1. CaSi2 (Fm-3m, no. 225): PBEsol volume of the conventional unit cell (Z = 4) 275.8 Å³, volume per atom 22.98 Å³
2. TiTaS4 (Cc, no. 9): rev-vdW-DF2 unit cell volume (Z = 12) 1414 Å³, volume per atom 19.64 Å³
3. NbCuCo (P63/mmc, no. 194): HSE06 conventional cell volume (Z = 2) 78.63 Å³, volume per atom 13.10 Å³
4. KLuTe2 (P63/mmc, no. 194): MACE-MPA-0 (machine-learned potential) volume of the unit cell (Z = 2) 280.7 Å³
5. Fe3P (I-4, no. 82): LAK volume of the unit cell (32 atoms) 404.2 Å³
6. PbZn3Te2Se2 (Cmm2): OFR2 volume of the conventional unit cell (Z = 2) 439.4 Å³, volume per atom 27.46 Å³
7. BaAuGe (Imm2, no. 44): r2SCAN conventional cell volume 329.8 Å³, number of atoms in the cell 12
8. NiCuAl2 (P4/mmm): PET-OMAD-S (machine-learned potential) cell volume (4 atoms) 49.05 Å³
9. YAgO2 (C2/m, no. 12): SCAN+rVV10 volume of the conventional unit cell (8 atoms) 130.3 Å³
10. Sc4Po3Te (Pm-3m, no. 221): MS2 cell volume V 213.7 Å³, number of atoms in the cell 8, volume per atom 26.72 Å³
11. GaRhF6 (R-3, no. 148): r2SCAN unit cell volume (hexagonal axes, 24 atoms) 278.2 Å³
12. ZrI3 (Pmmn): HSEsol volume of the unit cell (Z = 4) 630.1 Å³